DFT results

DFT-r2SCAN predicts that hexagonal YThAl<sub>6</sub> (space group P-6m2) has a unit cell volume (Z = 1) of 164.3 Å³.
DFT-r2SCAN predicts that monoclinic Nb<sub>2</sub>V<sub>2</sub>C<sub>3</sub> (space group C2/m) has a conventional cell volume (14 atoms) of 159.6 Å³.
rev-vdW-DF2 gives trigonal titanium disulphide (TiS<sub>2</sub>) (space group P-3m1) a volume of the conventional unit cell (3 atoms) of 56.46 Å³.
DFT-PBEsol gives N4NbTiW2 (space group Amm2, No. 38) a conventional cell volume of 159.9 Å³ and a number of atoms in the cell of 16.
rev-vdW-DF2 gives cubic ZrRh<sub>2</sub>Zn (space group Fm-3m) a unit-cell volume (Z = 4) of 245.9 Å³ and a volume per atom of 15.37 Å³.
rigid-ion Morse (force field) predicts that γ-calcium orthosilicate (space group Pnma) has a unit cell volume of 387.9 Å³ and a number of atoms in the cell of 28.
SOGGA predicts that La3AsS3 (space group P21/m) has a volume of the conventional unit cell of 386.6 Å³ and a number of formula units Z of 2.
r2SCAN+rVV10 gives trigonal SrRu<sub>2</sub>O<sub>6</sub> (space group P-31m) a cell volume (9 atoms) of 122.0 Å³.
DFT-PBE gives body-centered cubic vanadium metal a cell volume V (2 atoms) of 26.88 Å³ and a volume per atom of 13.44 Å³.
DFT-PBEsol predicts that Cr2TiN2H (space group P-3m1) has a unit cell volume (6 atoms) of 47.64 Å³ and a volume per atom of 7.940 Å³.
DFT-r2SCAN predicts that La2ZnZrO6 (space group P21/c) has a unit cell volume (Z = 2) of 267.6 Å³.
DFT-r2SCAN predicts that FeSi-type ruthenium monosilicide has a volume of the conventional unit cell of 104.6 Å³, a number of atoms in the cell of 8 and a volume per atom of 13.07 Å³.
DFT-r2SCAN gives cubic Cs<sub>2</sub>HgTcBr<sub>6</sub> (space group Fm-3m) a volume of the unit cell (Z = 4) of 1496 Å³ and a volume per atom of 37.40 Å³.
rev-vdW-DF2 predicts that HfSSe (space group P3m1) has a cell volume of 69.46 Å³ and a number of formula units Z of 1.
r2SCAN+D4 gives hexagonal aluminium oxide hydroxide (AlO(OH)) (space group P6<sub>3</sub>mc) a unit cell volume (Z = 2) of 62.32 Å³.
DFT-r2SCAN gives Y2ScAlO6 (space group P21/c) a unit cell volume (Z = 2) of 224.2 Å³ and a volume per atom of 11.21 Å³.